ZrSnGe [C2/m] by r2SCAN meta-GGA → average volume per atom 21 Å3/atom
Sr2Zr7O16 [R-3], antisite Sr on the Zr sublattice, 18f position, fractional coordinates 0.0, 0.37, 0.89, synthesis conditions most favouring the defect by r2SCAN with HSE06 band edges (remark: further charges may be stable) → formation energy in the 0 charge state with the Fermi level at the valence band maximum 5.30 eV, formation energy in the -1 charge state with the Fermi level at the valence band maximum 5.31 eV, formation energy in the -2 charge state with the Fermi level at the valence band maximum 6.52 eV